Computed values

Crystal	Symmetry	System	Theory	Remark	Result
Zr2Y6NaN9	P-6m2	-	DFT-r2SCAN	-	cell volume per atom 14.1 Å3/atom
Mg5CaSe6	C2/m	(100) plane strained biaxially by +0.5%	DFT-PBEsol	-	lowest q = 0 optical phonon frequency ν_opt (minus sign if imaginary) 91.15 cm⁻¹; direction-averaged optical dielectric constant 6.602; direction-averaged n(0) 2.569
SrPF	Cmcm	-	DFT-r2SCAN	-	spectral width of the hyperbolic regime 2.24 eV; average interband ε₂ between 800 and 2500 nm 5.6
ZnCdKBr5	C2/c	-	r2SCAN+rVV10	-	E above hull 26 meV/atom; cohesive energy 2.68 eV/atom; crystallographic density Dx 4.15 g/cc
Cu3PSe2S2	Pmn2_1	temperature: 300, mass of: Se, mass: 127.6	Boltzmann equation in r2SCAN, with Se's mass set to 127.6	-	relative coherence contribution to the lattice thermal conductivity at 300 K (BTE, r2SCAN, one element's mass changed) 4.42 %; 4-phonon to total scattering rate ratio τ_4ph⁻¹/τ_tot⁻¹ for heat-carrying modes with one element's mass rescaled (phonon BTE, r2SCAN, 300 K) 11.7 %; mean free path above which phonons carry half of the heat at 300 K (Boltzmann transport equation, r²SCAN, altered mass for one element) 93.4 nm; a-axis lattice thermal conductivity κ_lat at 300 K with mass substitution on one element (r2SCAN, phonon BTE) 2.67 W/mK; κl,b (300 K, BTE, r2SCAN, mass substitution on one element) 2.26 W/mK; c-axis lattice thermal conductivity at 300 K from the Boltzmann transport equation in r2SCAN with the atomic mass of one element altered 2.99 W/mK
Mn2GaCrO6	P1	-	r2SCAN+U	-	energy separation to the next valence band of the same spin 0.08 eV
TiHf2O6	C2/c	-	DFT-HSE06	-	computed minimum direct energy gap 4.86 eV
CuCd2V2O8	P-1	-	DFT-r2SCAN	-	energy separation to the next valence band of the same spin 0.47 eV
Pt5VP	P4/mmm	-	DFT-r2SCAN	-	magnetic moment per atom 0.30 μB/atom
CsSeS	P-1	-	r2SCAN+rVV10	-	E above hull 49 meV/atom; cohesive energy 3.01 eV/atom; crystallographic density Dx 3.84 g/cc
Ho2Zn(SO4)2(TeO3)2	P-1	(001) surface, ending in half a plane of Zn over O, from the bulk band edges	DFT-HSE06	4f levels left out	valence band maximum below the vacuum level 7.37 eV
CuYbAs2	P4/nmm	-	r2SCAN+SOC	-	density of electronic states g(E) within roughly 0.4 eV on either side of the Fermi level 2.223 states/eV per atom